DFT results

When Ag₂ZnSiTe₄ in I-42m, tetragonal (gap: HSE06, wavelength: 248, period: 100, width: 30, height: 150) is calculated with r2SCAN with the gap of HSE06, with independent particles, the film's refractive index n at 248 nm is 2.50 and the film's extinction coefficient k at 248 nm is 2.12.